* Ca5MgSe6 (C2/m): HSE06 optical permittivity ε_opt 5.15, real part of the refractive index 2.27, Δn 0.001, reflectance in the transparent region below the gap 0.151, high-frequency polarizability α∞ 41.4 Å³ per formula unit
* Sb2O(SO4)2 (P4_12_12): HSE06 optical permittivity ε_opt 3.09, real part of the refractive index 1.76, Δn 0.094, reflectance in the transparent region below the gap 0.075, high-frequency polarizability α∞ 18.8 Å³ per formula unit
* PrVO4 (I41/amd): r²SCAN optical permittivity ε_opt 3.89, ε_ionic 6.60, real part of the refractive index 1.97, Δn 0.204, reflectance in the transparent region below the gap 0.107, high-frequency polarizability α∞ 10.4 Å³ per formula unit
* LaRh(BO3)2 (R-3): r²SCAN optical permittivity ε_opt 4.35, ε_ionic 8.76, real part of the refractive index 2.09, Δn 0.195, reflectance in the transparent region below the gap 0.124, high-frequency polarizability α∞ 14.3 Å³ per formula unit
* ZnNiSnO4 (Imma): HSE06 optical permittivity ε_opt 3.91, real part of the refractive index 1.98, Δn 0.068, reflectance in the transparent region below the gap 0.108, high-frequency polarizability α∞ 9.36 Å³ per formula unit
* Na3RhH6 (Pnma): HSE06 optical permittivity ε_opt 3.16, real part of the refractive index 1.78, Δn 0.038, reflectance in the transparent region below the gap 0.078, high-frequency polarizability α∞ 11.5 Å³ per formula unit
* Ba2Ta2O7 (Cmcm): r²SCAN optical permittivity ε_opt 4.32, real part of the refractive index 2.08, Δn 0.118, reflectance in the transparent region below the gap 0.123, high-frequency polarizability α∞ 20.4 Å³ per formula unit, frequency of the highest polar LO mode 869 1/cm
* YAgSiS4 (P2_1/m): HSE06 optical permittivity ε_opt 5.22, real part of the refractive index 2.29, Δn 0.147, reflectance in the transparent region below the gap 0.153, high-frequency polarizability α∞ 22.1 Å³ per formula unit